First-principles data

formula & symmetry & functional & remark & result \\
\hline
orthorhombic Co$_{2}$WTi$_{3}$Ge$_{3}$ & Amm2, orthorhombic & SevenNet-l3i5 (machine-learned potential) & - & cell volume 261.5 Å³; number of formula units Z 2; volume per atom 14.53 Å³ \\
tetragonal Pt$_{3}$LaSi & P4mm, tetragonal & r2SCAN & - & cell volume 93.70 Å³; number of formula units Z 1 \\
monoclinic Sc$_{2}$Ga$_{2}$Se$_{3}$Te$_{3}$ & P2/m, monoclinic & r2SCAN+D3(BJ) & - & cell volume 265.2 Å³; number of atoms in the cell 10 \\
rhombohedral CdB$_{2}$SiO$_{6}$ & R$\bar{3}$, rhombohedral & PBEsol & - & cell volume (hexagonal axes) 274.7 Å³; number of formula units Z 3; volume per atom 9.156 Å³ \\
hexagonal tantalum digermanide & P6$_{2}$22, hexagonal & PET-OMat-S (machine-learned potential) & - & cell volume 148.2 Å³; number of atoms in the cell 9 \\
monoclinic VNaH$_{4}$ & P2$_{1}$/m, monoclinic & r2SCAN & - & cell volume 95.64 Å³; number of atoms in the cell 12 \\
tetragonal Mo$_{3}$Nb$_{2}$Ti & P4/mmm, tetragonal & PBEsol & - & cell volume 95.79 Å³; number of formula units Z 1 \\
orthorhombic PtPdGe$_{2}$ & Pmn2$_{1}$, orthorhombic & r2SCAN & - & cell volume 130.3 Å³; number of atoms in the cell 8 \\
monoclinic Al$_{2}$S$_{2}$ClBr & Cm, monoclinic & rVV10 & - & cell volume 299.9 Å³; number of formula units Z 2 \\
tetragonal GaAu$_{3}$Ca & I4mm, tetragonal & MACE-MPA-0 (machine-learned potential) & - & cell volume (Z = 2) 216.3 Å³; volume per atom 21.63 Å³ \\
La7GaO12 & P1 & PBEsol & - & cell volume (Z = 1) 314.5 Å³ \\
orthorhombic SrCs$_{2}$ICl$_{3}$ & Pbcm, orthorhombic & r2SCAN+rVV10 & - & cell volume (Z = 4) 1144 Å³ \\
sodium niobium telluride NaNbTe2 & No. 187 & PBEsol & - & cell volume 98.96 Å³; number of atoms in the cell 4 \\
Na2MnCl6 & P21/c & r2SCAN+U & - & cell volume 412.4 Å³; number of atoms in the cell 18 \\
tetragonal Nb$_{2}$BaNa$_{2}$O$_{7}$ & I4/mmm, tetragonal & MACE-MPA-0 (machine-learned potential) & - & cell volume (24 atoms) 335.0 Å³ \\
orthorhombic Ir$_{13}$Cr$_{3}$ & Amm2, orthorhombic & PBEsol & doubtful & cell volume 435.0 Å³; number of atoms in the cell 32 \\